Calculated properties

Crystal; Symmetry; Theory; Result
trigonal Fe₅MnGe₃; P3̄1m, trigonal; r2SCAN meta-GGA; magnetic moment 11.31 μB/formula unit
orthorhombic TlAu₂Li; Cmcm, orthorhombic; r2SCAN meta-GGA; total spin moment per formula unit 0.00 μB
LiV2O2F; I4/mmm; r²SCAN+rVV10; total magnetic moment per formula unit 0.00 μB
AgSb2; Pa-3; r2SCAN meta-GGA; total spin moment 0.00 μB/formula unit